Calculated properties

Compound, Symmetry, Case, Functional, Remark, Result
hexagonal TmAuGe (thulium gold germanide), P63mc, -, DFT (r2SCAN), -, "plasma energy 1.20 eV; root-mean-square Fermi velocity 3.22 ×10⁵ m/s; resistivity–mean free path product (ρλ) 151 ×10⁻¹⁶ Ω m²; ωp,min 0.86 eV; largest principal plasma frequency 1.34 eV; ρ × λ (best axis) 126 ×10⁻¹⁶ Ω m²"
monoclinic Mg3In4Sn4 intermetallic, C2/m, -, DFT (r2SCAN), -, n(In 5s) per atom summed over filled states 1.3; In 5s-band center vs. EF (occupied states) -5.02 eV; n(In 5p) per atom summed over filled states 2.0; In 5p-band center vs. EF (occupied states) -3.30 eV; n(Sn 5s) per atom summed over filled states 1.6; Sn 5s-band center vs. EF (occupied states) -7.04 eV
tetragonal ordered Mg0.5Hg0.5S, P-4m2, n-type conduction, r2SCAN+SOC, -, largest ratio of power factor to scattering time at room temperature 1.7 ×10¹⁰ W/(m K² s); largest ratio of power factor to scattering time at 600 K 4.7 ×10¹⁰ W/(m K² s); largest ratio of power factor to scattering time at 900 K 8.5 ×10¹⁰ W/(m K² s)
monoclinic Nb10CoRh intermetallic, C2/m, -, DFT (PBEsol), -, bulk modulus K 198 GPa
hexagonal scandium tellurite, P63/m, -, DFT (r2SCAN), without LO-TO splitting, highest phonon wavenumber at q = 0 (without LO–TO splitting) 889 cm^-1
Mn5Rh3, Cmmm, -, DFT (r2SCAN), -, "unscreened free-carrier plasma energy ħω_p 3.07 eV; minimum principal-axis bare plasma energy ħω_p,min 2.88 eV; lowest plasmon energy ħω_pl 9.91 eV; αs (opaque sample) 40 %; luminous transmittance of a 10 nm thick film 14 %; spectral extent of optical hyperbolicity 0.00 eV"
trigonal K3ClBr2, P-3m1, -, DFT (LDA), -, calculated lowest direct bandgap 4.580 eV
tetragonal Sc2ZrAg intermetallic, P4/mmm, -, DFT (r2SCAN), -, root-mean-square band velocity at EF 3.64 10⁵ m/s; a-axis plasma frequency 4.23 eV; intraband plasma frequency for b-axis polarisation 4.23 eV; plasma frequency ωp along c 3.36 eV
monoclinic MgFeO(PO4), Cc, -, r2SCAN+U, -, EFG tensor eigenvalue Vzz for P -0.77 ×10²¹ V/m²; η of the EFG at P 0.71
β-AgVO₃, No. 8, "thulium dopant on a silver site, site 2a at 0.3 0 0.91, in equilibrium with the phases into which the crystal would decompose", r2SCAN with HSE06 band edges, further charges may be stable, ΔHf (EF = E_VBM + Eg/2) 1.27 eV
orthorhombic VAu2 intermetallic, Cmcm, -, rev-vdW-DF2, -, formation energy -0.04 eV atom⁻¹
orthorhombic BaCuScTe2Se, Cmcm, substitutional F on the Se site (F_Se), r2SCAN+rVV10 with HSE06 band edges, further charges may be stable, (+1/0) thermodynamic transition level above the valence band edge 1.00 eV; (+1/0) thermodynamic transition level below the conduction band edge 0.02 eV